cubic perovskite barium zirconate, (100) facet, ZrO2-terminated, with BaO beneath, from the bulk band edges by r2SCAN meta-GGA => surface ionization potential (IP) 5.64 eV